rhombohedral NbTe2 (R3m)
functional: vdW-DF-cx
volume of the unit cell (hexagonal axes, Z = 3): 233.2 Å³
volume per atom: 25.91 Å³